* monoclinic YAuZn11 (C2/m): r2SCAN meta-GGA elastic stiffness constant C44 75.1 GPa, elastic stiffness constant C55 56.4 GPa, elastic stiffness constant C66 51.8 GPa, elastic stiffness constant C15 1.7 GPa, elastic stiffness constant C25 3.9 GPa, elastic stiffness constant C35 0.1 GPa
* cubic Mg4B6O12S (I-43m): r2SCAN meta-GGA elastic stiffness constant C11 267 GPa, elastic stiffness constant C12 130 GPa, elastic stiffness constant C44 86.9 GPa
* monoclinic CrNb2Se4 (C2/m): r2SCAN meta-GGA elastic stiffness constant C44 55.6 GPa, elastic stiffness constant C55 44.9 GPa, elastic stiffness constant C66 35.1 GPa, elastic stiffness constant C15 -9.8 GPa, elastic stiffness constant C25 9.1 GPa, elastic stiffness constant C35 2.7 GPa
* triclinic BaFe(BO3)2 (P-1): r²SCAN+U elastic stiffness constant C11 202 GPa, elastic stiffness constant C12 66.6 GPa, elastic stiffness constant C13 67.0 GPa, elastic stiffness constant C22 211 GPa, elastic stiffness constant C23 73.1 GPa, elastic stiffness constant C33 96.4 GPa